DFT results

When YCuZn6 [R-3m] is calculated with DFT (r2SCAN), the zz component of the Cu electric-field-gradient tensor in its principal axis system is 0.27 ×10²¹ V/m², the EFG asymmetry (Cu) is 0.00, the abs(CQ) for Cu is 1.43 MHz and the highest-frequency Cu NQR line is 0.716 MHz. When Bi2SbSr4 [I-42d] is calculated with r2SCAN+rVV10, the zz component of the Sr electric-field-gradient tensor in its principal axis system is -1.92 ×10²¹ V/m², the EFG asymmetry (Sr) is 0.25, the abs(CQ) for Sr is 14.1 MHz, the highest-frequency Sr NQR line is 2.34 MHz, the zz component of the Bi electric-field-gradient tensor in its principal axis system is -14.2 ×10²¹ V/m² and the EFG asymmetry (Bi) is 0.46. We ran DFT (r2SCAN) on CCr2Ga [R3m] and found that its zz component of the Ga electric-field-gradient tensor in its principal axis system is -11.5 ×10²¹ V/m², its EFG asymmetry (Ga) is 0.14, its abs(CQ) for Ga is 47.7 MHz, its highest-frequency Ga NQR line is 23.9 MHz, its zz component of the C electric-field-gradient tensor in its principal axis system is -0.54 ×10²¹ V/m² and its EFG asymmetry (C) is 0.36. When CoLa3Te [P6_3/m] is calculated with r2SCAN+rVV10, the zz component of the La electric-field-gradient tensor in its principal axis system is -4.45 ×10²¹ V/m², the EFG asymmetry (La) is 0.70, the abs(CQ) for La is 22.2 MHz, the highest-frequency La NQR line is 4.50 MHz, the zz component of the Co electric-field-gradient tensor in its principal axis system is -4.85 ×10²¹ V/m² and the EFG asymmetry (Co) is 0.01. When GaPt5 [Cmmm] is calculated with DFT (r2SCAN), the zz component of the Ga electric-field-gradient tensor in its principal axis system is 1.48 ×10²¹ V/m², the EFG asymmetry (Ga) is 0.85, the abs(CQ) for Ga is 6.12 MHz and the highest-frequency Ga NQR line is 3.41 MHz. When As2CaCe [R-3m] is calculated with r2SCAN+rVV10, the zz component of the Ca electric-field-gradient tensor in its principal axis system is -0.44 ×10²¹ V/m², the EFG asymmetry (Ca) is 0.00, the abs(CQ) for Ca is 0.430 MHz, the highest-frequency Ca NQR line is 0.092 MHz, the zz component of the As electric-field-gradient tensor in its principal axis system is 1.64 ×10²¹ V/m² and the EFG asymmetry (As) is 0.00. We ran DFT (r2SCAN) on AgO4Se [C2/c] and found that its zz component of the Ag electric-field-gradient tensor in its principal axis system is -3.09 ×10²¹ V/m², its EFG asymmetry (Ag) is 0.71, its zz component of the Se electric-field-gradient tensor in its principal axis system is -0.85 ×10²¹ V/m² and its EFG asymmetry (Se) is 0.05. When Ga2HgI8Pb [C2/m] is calculated with r2SCAN+rVV10, the zz component of the Pb electric-field-gradient tensor in its principal axis system is 10.5 ×10²¹ V/m², the EFG asymmetry (Pb) is 0.09, the zz component of the Ga electric-field-gradient tensor in its principal axis system is -2.20 ×10²¹ V/m², the EFG asymmetry (Ga) is 0.98, the abs(CQ) for Ga is 9.08 MHz and the highest-frequency Ga NQR line is 5.22 MHz. When CoPdIn2 [P4/mmm] is calculated with DFT (r2SCAN), the zz component of the Co electric-field-gradient tensor in its principal axis system is 3.50 ×10²¹ V/m², the EFG asymmetry (Co) is 0.00, the abs(CQ) for Co is 35.6 MHz, the highest-frequency Co NQR line is 7.62 MHz, the zz component of the Pd electric-field-gradient tensor in its principal axis system is -0.50 ×10²¹ V/m² and the EFG asymmetry (Pd) is 0.00. When BN2Na3 [P2_1/c] is calculated with DFT (r2SCAN), the zz component of the B electric-field-gradient tensor in its principal axis system is -3.47 ×10²¹ V/m², the EFG asymmetry (B) is 0.01, the abs(CQ) for B is 3.40 MHz and the highest-frequency B NQR line is 1.70 MHz. When Cl6InScV [P-31c] is calculated with r2SCAN+U+rVV10, the zz component of the Sc electric-field-gradient tensor in its principal axis system is 0.048 ×10²¹ V/m², the EFG asymmetry (Sc) is 0.00, the abs(CQ) for Sc is 0.255 MHz, the highest-frequency Sc NQR line is 0.055 MHz, the zz component of the In electric-field-gradient tensor in its principal axis system is -2.40 ×10²¹ V/m² and the EFG asymmetry (In) is 0.00. When Li2O4PuRb2 [C2/m] is calculated with r2SCAN+U, the zz component of the Rb electric-field-gradient tensor in its principal axis system is -4.44 ×10²¹ V/m², the EFG asymmetry (Rb) is 0.44, the abs(CQ) for Rb is 14.3 MHz, the highest-frequency Rb NQR line is 7.39 MHz, the zz component of the Li electric-field-gradient tensor in its principal axis system is 0.129 ×10²¹ V/m² and the EFG asymmetry (Li) is 0.15. When Sr3ZnCoO6 [C2/c] is calculated with r2SCAN+U, the zz component of the Zn electric-field-gradient tensor in its principal axis system is -5.16 ×10²¹ V/m², the EFG asymmetry (Zn) is 0.15, the abs(CQ) for Zn is 15.2 MHz, the highest-frequency Zn NQR line is 4.54 MHz, the zz component of the Co electric-field-gradient tensor in its principal axis system is -14.4 ×10²¹ V/m² and the EFG asymmetry (Co) is 0.49. When BaGa2RhZn [P4/mmm] is calculated with DFT (r2SCAN), the zz component of the Ba electric-field-gradient tensor in its principal axis system is 0.58 ×10²¹ V/m², the EFG asymmetry (Ba) is 0.00, the abs(CQ) for Ba is 3.29 MHz, the highest-frequency Ba NQR line is 1.64 MHz, the zz component of the Rh electric-field-gradient tensor in its principal axis system is -1.03 ×10²¹ V/m² and the EFG asymmetry (Rh) is 0.00. When CuMnPtRh [Pmmm] is calculated with DFT (r2SCAN), the zz component of the Cu electric-field-gradient tensor in its principal axis system is -1.55 ×10²¹ V/m², the abs(CQ) for Cu is 8.27 MHz and the highest-frequency Cu NQR line is 4.14 MHz. We ran r2SCAN+rVV10 on Sb3Se8Tl3V [R-3m] and found that its zz component of the Sb electric-field-gradient tensor in its principal axis system is 4.12 ×10²¹ V/m², its EFG asymmetry (Sb) is 0.53, its abs(CQ) for Sb is 54.1 MHz and its highest-frequency Sb NQR line is 15.5 MHz. We ran DFT (r2SCAN) on AgCa2GaN [P2_1/m] and found that its zz component of the Ag electric-field-gradient tensor in its principal axis system is 2.40 ×10²¹ V/m², its EFG asymmetry (Ag) is 0.37, its zz component of the Ga electric-field-gradient tensor in its principal axis system is -13.4 ×10²¹ V/m², its EFG asymmetry (Ga) is 0.11, its abs(CQ) for Ga is 55.5 MHz and its highest-frequency Ga NQR line is 27.8 MHz. When CaZr4N6 [Cmcm] is calculated with DFT (r2SCAN), the zz component of the Ca electric-field-gradient tensor in its principal axis system is 3.60 ×10²¹ V/m², the EFG asymmetry (Ca) is 0.02, the abs(CQ) for Ca is 3.56 MHz and the highest-frequency Ca NQR line is 0.762 MHz. When CuF7Tc [C2/c] is calculated with r2SCAN+U, the zz component of the Cu electric-field-gradient tensor in its principal axis system is -20.0 ×10²¹ V/m², the EFG asymmetry (Cu) is 0.89, the abs(CQ) for Cu is 106 MHz, the highest-frequency Cu NQR line is 59.7 MHz, the zz component of the Tc electric-field-gradient tensor in its principal axis system is 10.0 ×10²¹ V/m² and the EFG asymmetry (Tc) is 0.84. When Pd8Se2Te [C2/m] is calculated with DFT (r2SCAN), the zz component of the Te electric-field-gradient tensor in its principal axis system is -3.96 ×10²¹ V/m², the EFG asymmetry (Te) is 0.47, the zz component of the Se electric-field-gradient tensor in its principal axis system is 3.77 ×10²¹ V/m² and the EFG asymmetry (Se) is 0.61. We ran DFT (r2SCAN) on GeSiV2Zr2 [P4mm] and found that its zz component of the V electric-field-gradient tensor in its principal axis system is -0.19 ×10²¹ V/m², its EFG asymmetry (V) is 0.29, its abs(CQ) for V is 0.238 MHz, its highest-frequency V NQR line is 0.051 MHz, its zz component of the Ge electric-field-gradient tensor in its principal axis system is -0.51 ×10²¹ V/m² and its EFG asymmetry (Ge) is 0.00. We ran DFT (r2SCAN) on CePt2Y [Amm2] and found that its zz component of the Y electric-field-gradient tensor in its principal axis system is 1.19 ×10²¹ V/m². We ran DFT (r2SCAN) on Ti8VSn2 [Immm] and found that its zz component of the V electric-field-gradient tensor in its principal axis system is -5.90 ×10²¹ V/m², its EFG asymmetry (V) is 0.93, its abs(CQ) for V is 7.41 MHz, its highest-frequency V NQR line is 1.44 MHz, its zz component of the Sn electric-field-gradient tensor in its principal axis system is 5.04 ×10²¹ V/m² and its EFG asymmetry (Sn) is 0.77. When ISSm [R-3m] is calculated with r2SCAN+rVV10, the zz component of the S electric-field-gradient tensor in its principal axis system is -0.84 ×10²¹ V/m², the EFG asymmetry (S) is 0.00, the abs(CQ) for S is 1.41 MHz, the highest-frequency S NQR line is 0.707 MHz, the zz component of the I electric-field-gradient tensor in its principal axis system is -2.97 ×10²¹ V/m² and the EFG asymmetry (I) is 0.00. We ran DFT (r2SCAN) on FeNi5 [C2/m] and found that its zz component of the Fe electric-field-gradient tensor in its principal axis system is -2.90 ×10²¹ V/m² and its EFG asymmetry (Fe) is 0.38. When Al5MnNiZr [I4mm] is calculated with DFT (r2SCAN), the zz component of the Zr electric-field-gradient tensor in its principal axis system is 0.25 ×10²¹ V/m², the EFG asymmetry (Zr) is 0.00, the abs(CQ) for Zr is 1.05 MHz, the highest-frequency Zr NQR line is 0.314 MHz, the zz component of the Mn electric-field-gradient tensor in its principal axis system is -1.37 ×10²¹ V/m² and the EFG asymmetry (Mn) is 0.00. When C2H6AlCl3Te [Pbcm] is calculated with r2SCAN+rVV10, the zz component of the Te electric-field-gradient tensor in its principal axis system is -52.5 ×10²¹ V/m² and the EFG asymmetry (Te) is 0.59. We ran r2SCAN+rVV10 on Ba2PRh [Amm2] and found that its zz component of the Rh electric-field-gradient tensor in its principal axis system is -19.9 ×10²¹ V/m², its EFG asymmetry (Rh) is 0.04, its zz component of the P electric-field-gradient tensor in its principal axis system is -1.09 ×10²¹ V/m² and its EFG asymmetry (P) is 0.41. When DyInIr [P-62m] is calculated with DFT (r2SCAN), the zz component of the In electric-field-gradient tensor in its principal axis system is -3.26 ×10²¹ V/m², the EFG asymmetry (In) is 1, the abs(CQ) for In is 60.9 MHz and the highest-frequency In NQR line is 9.28 MHz. When O6TlV2 [C2/m] is calculated with DFT (r2SCAN), the zz component of the Tl electric-field-gradient tensor in its principal axis system is -6.55 ×10²¹ V/m², the EFG asymmetry (Tl) is 0.73, the zz component of the V electric-field-gradient tensor in its principal axis system is 1.77 ×10²¹ V/m², the EFG asymmetry (V) is 0.40, the abs(CQ) for V is 2.23 MHz and the highest-frequency V NQR line is 0.470 MHz. When Al4Ti2Zr3 [C2/m] is calculated with DFT (r2SCAN), the zz component of the Ti electric-field-gradient tensor in its principal axis system is 2.39 ×10²¹ V/m², the EFG asymmetry (Ti) is 0.81, the abs(CQ) for Ti is 14.3 MHz and the highest-frequency Ti NQR line is 2.85 MHz. We ran r2SCAN+rVV10 on BiBr6In2Tl [P2_1/c] and found that its zz component of the Tl electric-field-gradient tensor in its principal axis system is 5.59 ×10²¹ V/m², its EFG asymmetry (Tl) is 0.72, its zz component of the Bi electric-field-gradient tensor in its principal axis system is -6.82 ×10²¹ V/m², its EFG asymmetry (Bi) is 0.05, its abs(CQ) for Bi is 69.6 MHz and its highest-frequency Bi NQR line is 11.6 MHz.